- W2YbLiO8 (P2/c): r2SCAN V_zz(Li) 0.096 ×10²¹ V/m², (V_xx − V_yy)/V_zz at the Li site 0.79, absolute value of eQV_zz/h at the lithium nucleus 0.093 MHz, position of the highest-frequency peak in the lithium NQR spectrum 0.051 MHz, V_zz(W) 24.3 ×10²¹ V/m², (V_xx − V_yy)/V_zz at the W site 0.89
- NiFeVSi (F-43m): r²SCAN + SOC magnetic polarization J (spin only) 0.21 T